a-(In2O3)0.905(SnO2)0.095 | r2SCAN+rVV10 (remark: a learned potential made the glass; this method failed its lab check; its conductivities tend to be low) | Allen-Feldman thermal conductivity at 600 K 0.909 W/mK
a-(Al2O3)0.517(La2O3)0.207(CaO)0.276 | r2SCAN+rVV10 (remark: a learned potential made the glass; this method failed its lab check; its conductivities tend to be low) | Allen-Feldman thermal conductivity at 100 K 0.425 W/mK | Allen-Feldman thermal conductivity at 150 K 0.605 W/mK | Allen-Feldman thermal conductivity at 200 K 0.732 W/mK | Allen-Feldman thermal conductivity at 250 K 0.821 W/mK | Allen-Feldman thermal conductivity at 400 K 0.966 W/mK | Allen-Feldman thermal conductivity at 500 K 1.01 W/mK